[GGA-PBEsol] insoluble anhydrite (CaSO4): unit cell volume (Z = 4) = 302.8 Å³
[GGA-PBEsol] CuAu-I ordered InGaAs2 (space group P-4m2, #115): unit cell volume = 101.4 Å³, number of formula units Z = 1
[r²SCAN] Mg3Au6In (space group P21/m, #11): unit cell volume (20 atoms) = 358.8 Å³
[MACE-MPA-0 (machine-learned potential)] Ru3Pt2 (space group P-3m1, #164): unit cell volume (Z = 1) = 83.60 Å³